At the GGA-PBEsol level, sulvanite-type Cu3VTe4 (P-43m) (temperature: 300) shows a maximum directional κ<sub>lat</sub> at T = 300 K from the phonon BTE with PBEsol force constants of 6.09 W/(m K), a κ<sub>l</sub>,avg (300 K, isotopically pure, BTE, PBEsol) of 6.21 W/(m K), a proportion of heat-carrying phonon scattering caused by 4-phonon interactions at 300 K (Peierls-Boltzmann equation, DFT-PBEsol) of 13.2 %, a MFP above which phonons contribute half of κ<sub>L</sub> at 300 K from the Boltzmann transport equation with PBEsol of 95.2 nm, an a-axis lattice thermal conductivity at 300 K (BTE, PBEsol) of 6.09 W/(m K) and a κ<sub>L</sub> along b at 300 K (BTE, PBEsol) of 6.09 W/(m K).